DFT results

PET-OMAD-S (machine-learned potential) run on CdPb3Se2STe (space group Cm) finished: unit cell volume = 484.2 Å³, number of formula units Z = 2, volume per atom = 30.26 Å³
revTPSS run on Fe2Mo3O8 (space group P63mc) finished: unit-cell volume = 287.0 Å³, number of formula units Z = 2, volume per atom = 11.04 Å³
r2SCAN run on tetragonal SrPt2ZnGa (space group #107) finished: unit cell volume = 198.4 Å³, number of formula units Z = 2, volume per atom = 19.84 Å³
r2SCAN run on cubic Li2B12H12 (space group #202) finished: unit-cell volume = 982.8 Å³, number of formula units Z = 4
r²SCAN+U run on monoclinic BiZn23Fe3O30 (space group #8) finished: unit-cell volume = 1342 Å³, number of atoms in the cell = 114
PBE run on tetragonal Cs2InBiBr5Cl (space group #107) finished: unit cell volume = 840.1 Å³, number of atoms in the cell = 20
PET-MAD-S 1.6+D3(BJ) (machine-learned potential) run on BaCa2P2 (space group P-3m1) finished: unit cell volume (Z = 1) = 151.4 Å³
PBEsol run on tetragonal SrSc4Zn5 (space group #123) finished: unit cell volume (10 atoms) = 195.2 Å³
r2SCAN run on tetragonal Mg2ZrTi (space group #99) finished: volume of the unit cell = 85.30 Å³, number of formula units Z = 1
LDA run on Al5As2Sb3 (space group Imm2) finished: cell volume = 516.4 Å³, number of atoms in the cell = 20, volume per atom = 25.82 Å³
r2SCAN run on tetragonal ThPd5Au2 (space group #139) finished: volume of the conventional unit cell (16 atoms) = 277.0 Å³
r2SCAN run on orthorhombic Si3P3H (space group #62) finished: unit cell volume = 593.0 Å³, number of atoms in the cell = 28, volume per atom = 21.18 Å³
r²SCAN+rVV10 run on K2MgCl4 (space group I4/mmm) finished: cell volume V (14 atoms) = 371.6 Å³
PBEsol run on orthorhombic TiNb3B4 (space group #25) finished: volume of the conventional unit cell = 88.05 Å³, number of atoms in the cell = 8, volume per atom = 11.01 Å³
r2SCAN run on Li2CN2 (space group I4/mmm) finished: unit cell volume = 116.8 Å³, number of atoms in the cell = 10
HSE06 run on tetragonal Zn5SSe2Te2 (space group #119) finished: unit cell volume = 493.8 Å³, number of formula units Z = 2
r2SCAN run on tetragonal BaIrGa6 (space group #123) finished: cell volume V = 159.8 Å³, number of atoms in the cell = 8, volume per atom = 19.98 Å³
r²SCAN+rVV10 run on 2H-gadolinium diiodide finished: cell volume (Z = 2) = 218.6 Å³
r2SCAN run on monoclinic KCoTiSe3 (space group #11) finished: unit cell volume = 280.9 Å³, number of atoms in the cell = 12
LDA run on cubic HfNbC2 (space group #227) finished: volume of the unit cell (64 atoms) = 733.8 Å³
r2SCAN run on orthorhombic La2Ir2Sn (space group #71) finished: unit cell volume = 238.0 Å³, number of formula units Z = 2
r2SCAN run on CsYW2O8 (space group P-3m1) finished: unit-cell volume = 257.6 Å³, number of atoms in the cell = 12, volume per atom = 21.47 Å³
r²SCAN+rVV10 run on monoclinic La2SnS4 (space group #9) finished: conventional cell volume (28 atoms) = 680.4 Å³
r2SCAN run on B19 VPt finished: unit cell volume = 56.06 Å³, number of formula units Z = 2